Computed values

ZnIn2GeP4 [I-42m] by r²SCAN => unit cell volume 363.7 Å³, number of formula units Z 2, volume per atom 22.73 Å³
Pd4Mg3In5 [P-43m] by r2SCAN+rVV10 => volume of the unit cell 251.8 Å³, number of atoms in the cell 12